Calculated properties

LiClO4 in F-43m was studied in DFT (r2SCAN), where its conventional cell volume equals 468.2 Å³ and its number of formula units Z equals 4.